First-principles data

crystal  symmetry  system  method  remark  highest Γ-point phonon frequency [1/cm]
cubic CoGeMn2  F-43m  biaxially strained by -2% in the (001) plane  GGA-PBEsol  without LO-TO splitting  279